| crystal | space group | system | theory | result |
|---|---|---|---|---|
| Nb0.25Ta0.75B2 | P6/mmm, no. 191 | random mixed crystal | DFT (r2SCAN) | mean nearest neighbour distances (Nb–B) 2.44 Å; mean nearest neighbour distances (Ta–B) 2.43 Å |
| FeAl0.5Si0.5 | Pm-3m, no. 221 | random mixed crystal | DFT (r2SCAN) | mean nearest neighbour distances (Fe–Al) 2.45 Å; mean nearest neighbour distances (Fe–Si) 2.39 Å; mean nearest neighbour distances (Al–Al) 2.77 Å; mean nearest neighbour distances (Al–Si) 2.77 Å; mean nearest neighbour distances (Si–Si) 2.84 Å |
| Ca1.5Sr2.5IrO6 | R-3c, no. 167 | random mixed crystal | DFT (r2SCAN) | mean nearest neighbour distances (Ca–O) 2.52 Å; mean nearest neighbour distances (Sr–O) 2.60 Å |
| Y0.933Ni0.067N | Fm-3m, no. 225 | random mixed crystal | DFT (r2SCAN) | mean nearest neighbour distances (Y–N) 2.43 Å; mean nearest neighbour distances (Ni–N) 2.43 Å |
| Zn(Ta0.75Sb0.25)2O6 | P4_2/mnm, no. 136 | random mixed crystal | DFT (r2SCAN) | mean nearest neighbour distances (Ta–O) 1.99 Å; mean nearest neighbour distances (Sb–O) 1.99 Å |